According to PET-MAD-S 1.6+D3(BJ) (machine-learned potential), NaGaCr2O8 in C2/m (+3.6% biaxial strain in the (100) plane) has an average volume per atom of 13.4 Å3/atom.
According to r2SCAN meta-GGA, RbCrO₃Cl in P2₁/c, No. 14 (remark: without LO-TO splitting) has a top zone-centre optical mode of 1025 cm⁻¹.
At the r2SCAN meta-GGA level, La₂NiN₃ in Immm, No. 71 shows a L* of 63, an a* value of -5, a b* value of 5 and a CIE 1976 a,b chroma of 7.
According to DFT (PBEsol), AgMg₂Ga in R3m, No. 160 has a C33 of 132.9 GPa, a C44 of 26.70 GPa, a polycrystalline Poisson's ratio ν (Hill average) of 0.318, an aggregate compressional wave velocity VP of 4.219 km s⁻¹, a transverse wave speed cT in a polycrystalline solid of 2.180 km s⁻¹ and a Debye temperature derived from elastic moduli of 274.5 K.
According to r2SCAN meta-GGA, Zn₂Pt₂O₇ in Fd3̄m, No. 227 has a mean net atomic charge of Zn from Bader analysis of 1.41 e, a mean net atomic charge of Pt from Bader analysis of 1.84 e and a mean net atomic charge of O from Bader analysis of -0.93 e.
At the r2SCAN+rVV10 level, TlSmTe₂ in R3̄m, No. 166 shows a CBM effective mass of 0.57 m_0.
According to r2SCAN meta-GGA, LaZn₂Al₃ in C2/m, No. 12 has an ε1 at 633 nm of -7.0 and an optical dielectric constant (imaginary part, 633 nm) of 31.
According to PBEsol+SOC, Mg₂Sc₆FeCo₃ in I4mm, No. 107 has a magnetic moment per atom of 0.00 μ_B/atom.
At the optB88-vdW level, ZrS in P4/nmm, No. 129 (remark: doubtful) shows a mean Fermi speed of 4.642 10⁵ m/s.
According to r2SCAN meta-GGA, Sc₂CoAgC in P4/mmm, No. 123 (remark: metallic, and in good metals electrons carry most of the heat) has a ratio of bulk modulus to shear modulus of 1.77, a longitudinal sound velocity of 6.14 km s⁻¹, a speed of sound (transverse waves) of 3.49 km s⁻¹, a mean sound velocity vm of 3.88 km s⁻¹, a T_Debye of 464 K and a lower limit of lattice thermal conductivity of 1.2 W/(m·K).
At the r2SCAN with HSE06 band edges level, B vacancy in CaGe(BO3)2 in R-3 shows a trap level Et − Ev (+/2+) of 1.25 eV, a trap depth Ec − Et (+/2+) of 5.46 eV, a trap level Et − Ev (-/+) of 2.94 eV, a trap depth Ec − Et (-/+) of 3.76 eV, a trap level Et − Ev (2-/-) of 3.53 eV and a trap depth Ec − Et (2-/-) of 3.17 eV.
At the r2SCAN with HSE06 band edges level, Li on Sr's site in SrCuInS3 in P21/m (in the growth that favours it most) (remark: further charges may be stable) shows a formation energy E_f of the defect with charge -1 for a Fermi level at the top of the valence band of 0.94 eV.
According to HSE06 hybrid DFT, BaSrPH in Amm2, No. 38 has a calculated minimum vertical gap between the valence and conduction bands of 1.83 eV and a calculated electronic band gap Eg with SOC included of 1.83 eV.
At the DFT (PBEsol) level, SnGaF5 in C2/c shows a median of the optical transition energies of 7.484 eV.
At the r2SCAN meta-GGA level, ordered Ga₀.₂₅Al₀.₇₅Sb in R3m, No. 160 shows a crystallographic density Dx of 4.515 g/cc, an average distance from each atom to its closest neighbor of 2.667 Å, a unit cell dimension a of 4.362 Å, a c of 42.71 Å and an avg. NN distance at the Sb site (4 neighbors) of 2.670 Å.
At the HSE06 hybrid DFT level, Fᵢ migration in θ-Al₂O₃ (charge state -1) shows a migration barrier along [0 1 0] of 0.68 eV.
At the r2SCAN+U level, MnRu₂O₆ in P3̄1m, No. 162 shows an average volume per atom of 10.8 Å3/atom.
At the r2SCAN meta-GGA level, Ga2(HPO3)3 in P63/m (at 300 K) shows an upper cut-off frequency enclosing 50% of the integrated spectral thermal conductivity κ(ω) of 49 cm⁻¹ and an upper cut-off frequency enclosing 90% of the integrated spectral thermal conductivity κ(ω) of 132 cm⁻¹.
At the r2SCAN+U level, NiPdGaF₆ in C2/c, No. 15 (at 600 K) shows a phonon thermal conductivity in the a direction inside one 100 nm grain of 1.8 W/(m·K), a b-axis lattice thermal conductivity of a single 100 nm grain of 1.9 W/(m·K) and a lattice contribution to the thermal conductivity along c within one grain of size 100 nm of 0.78 W/(m·K).
At the DFT (PBEsol) level, Ti₃WAlCo in Amm2, No. 38 shows a density of electronic states g(E) within roughly 0.4 eV on either side of the Fermi level of 0.828 states/eV per atom, a spin polarisation of the electronic states near the Fermi level of 3.85 % and a maximum atom-resolved spin moment of 0.630 μ_B.
According to r2SCAN meta-GGA, RhPd₄Pt₄ in I4/mmm, No. 139 has a N_4d(EF) of Rh in states/(eV·Rh atom) of 1.96, a N_4d(EF) of Pd in states/(eV·Pd atom) of 0.89 and a N_5d(EF) of Pt in states/(eV·Pt atom) of 1.14.
At the r2SCAN meta-GGA level, Y₄InC₂Bi in P6̄m2, No. 187 shows a mean net atomic charge of Y from Bader analysis of 1.72 e, a mean net atomic charge of In from Bader analysis of -1.21 e, a mean net atomic charge of C from Bader analysis of -2.32 e and a mean net atomic charge of Bi from Bader analysis of -1.02 e.
According to r2SCAN+rVV10 with independent particles and HSE06's gap, where absorption reaches 1 per μm, K3Nb2AsSe11 in Cc (on the r2SCAN+rVV10 structure) (remark: by direct transitions alone, 0.06 eV above the indirect gap) has a calculated Eg^opt of 2.01 eV.
According to r2SCAN meta-GGA, Ca₂CdO₃ in Immm, No. 71 has a CBM effective mass of 0.36 m_0.